Calculated properties

According to HSE06 + SOC, beta-gold monoselenide [C2/m] has an electrical conductivity per relaxation time σ/τ of the undoped material at room temperature of 0.16 ×10¹⁸ per Ω m s, an electrical conductivity per relaxation time σ/τ of the undoped material at 600 K of 1.8 ×10¹⁸ per Ω m s and an electrical conductivity per relaxation time σ/τ of the undoped material at 900 K of 5.3 ×10¹⁸ per Ω m s.